vdW-DF2 gives AlInCuLiTe2S2 [P1] a cell volume (Z = 1) of 217.4 Å³ and a volume per atom of 27.18 Å³.
PET-MAD-S 1.6 (machine-learned potential) predicts that TaWMoP3 [P3m1] has a unit cell volume of 89.27 Å³ and a number of formula units Z of 1.
CHGNet 0.3.0 (machine-learned potential) gives CdMgSSe [P3m1] a unit cell volume of 212.9 Å³ and a number of formula units Z of 2.
PBEsol gives Zr3As4 [I-43d] a unit cell volume of 526.2 Å³ and a number of formula units Z of 4.
PW91 predicts that Ag3Pt [Pm-3m] has a unit cell volume of 68.36 Å³ and a number of formula units Z of 1.
HSE06 gives Sn2La2ZnMg [Immm] a volume of the conventional unit cell (12 atoms) of 331.1 Å³.
r2SCAN predicts that IrNiScSi3 [I4/mmm] has a conventional cell volume (Z = 4) of 359.8 Å³.
PET-OMat-S (machine-learned potential) gives AlGa3O6 [Cm] a unit cell volume (20 atoms) of 211.8 Å³.
SevenNet-0 (machine-learned potential) gives GaIn3O6 [R3] a volume of the conventional unit cell (hexagonal axes) of 372.4 Å³, a number of formula units Z of 3 and a volume per atom of 12.41 Å³.
PET-OMat-S (machine-learned potential) predicts that CuFeTi3 [Fmmm] has a cell volume of 610.9 Å³ and a number of atoms in the cell of 40.
r2SCAN+rVV10 predicts that UYNa2Te4 [P2/m] has a unit cell volume of 256.4 Å³ and a number of atoms in the cell of 8.
r2SCAN predicts that SnInTlHgBr4 [Cm] has a cell volume of 533.8 Å³ and a number of formula units Z of 2.
r2SCAN-L gives Pd2BaP2 [P4/mmm] a volume of the unit cell (5 atoms) of 105.2 Å³.
PBEsol predicts that SrSiOSe2 [P212121] has a volume of the conventional unit cell (20 atoms) of 457.4 Å³ and a volume per atom of 22.87 Å³.
SCAN+rVV10 predicts that ZrSiC2 [R3m] has a cell volume V (hexagonal axes) of 159.1 Å³, a number of atoms in the cell of 12 and a volume per atom of 13.26 Å³.
PBEsol gives Ga3AlCaO7 [P1] a volume of the unit cell of 317.8 Å³, a number of formula units Z of 2 and a volume per atom of 13.24 Å³.